Computed values

[DFT-r2SCAN] InPO4 (Pnma): energy above hull = 6 meV/atom, cohesive energy = 5.10 eV/atom, density = 4.67 g/cm³; vs expt.: InPO4 (orthorhombic, Cmcm): density = 4.828 g/cm³
[r2SCAN+rVV10] UNaBr4 (C2/m): energy above hull = 75 meV/atom, cohesive energy = 3.88 eV/atom, density = 4.82 g/cm³, formation energy with spin-orbit coupling = -1.677 eV/atom
[r2SCAN+rVV10] CrPSeS3 (C2/m): energy above hull = 3 meV/atom, cohesive energy = 3.78 eV/atom, density = 3.42 g/cm³
[DFT-r2SCAN] Cs3VO4 (Pnma): energy above hull = 0.0 meV/atom, cohesive energy = 4.62 eV/atom, density = 4.60 g/cm³